{"compound": "Rb3O4F", "space_group": "I4/mmm", "system": "(100) surface, 10.1 Å film", "method": "r2SCAN+D3(BJ)", "density of states N(E) averaged over approximately E_F ± 0.2 eV [states/eV per atom]": 1.565}
{"compound": "hexagonal CdSe(101̄0)/tetragonal BaHCl(001)", "method": "r2SCAN+rVV10", "work of interfacial separation [J/m^2]": 0.28, "shortest interatomic distance across the interface [angstrom]": 3.44, "interface dipole (ID) [eV]": 0.10}
{"compound": "In₄P₃Sb", "space_group": "No. 38", "system": "+1.5% biaxial strain in (100), no Poisson relaxation", "method": "DFT-PBEsol", "computed bandgap [eV]": 0.00}
{"compound": "La₂NBr₂F", "space_group": "No. 72", "system": "O at the N position, under the most favorable growth conditions for the defect", "method": "r2SCAN with HSE06 band edges", "remark": "further charges may be stable", "defect formation energy at the valence band maximum (q = +1) [eV]": -3.31}
{"compound": "LaMnC₂", "space_group": "No. 38", "method": "DFT-r2SCAN", "La local moment [μ_B]": -0.12, "Mn local moment [μ_B]": 2.67, "C local moment [μ_B]": -0.07}
{"compound": "BaAg₂Ge₂", "space_group": "No. 139", "method": "DFT-r2SCAN", "ΔE_f [eV atom⁻¹]": -0.36}
{"compound": "Sc₂Se₃ (scandium(III) selenide)", "space_group": "No. 167", "method": "DFT-r2SCAN", "K/μ": 2.16, "longitudinal acoustic velocity [km s⁻¹]": 5.10, "transverse wave speed c_T [km s⁻¹]": 2.73, "average sound velocity [km s⁻¹]": 3.05, "T_D [K]": 313, "κ_L,min [W m⁻¹ K⁻¹]": 0.70}
{"compound": "MgZn₃S₄", "space_group": "No. 121", "system": "S vacancy defect", "method": "DD-RSH-CAM", "(0/2+) thermodynamic transition level above the valence band edge [eV]": 2.24, "(0/2+) thermodynamic transition level below the conduction band edge [eV]": 2.17, "(1-/0) thermodynamic transition level above the valence band edge [eV]": 3.97, "(1-/0) thermodynamic transition level below the conduction band edge [eV]": 0.44, "(2-/1-) thermodynamic transition level above the valence band edge [eV]": 4.23, "(2-/1-) thermodynamic transition level below the conduction band edge [eV]": 0.18}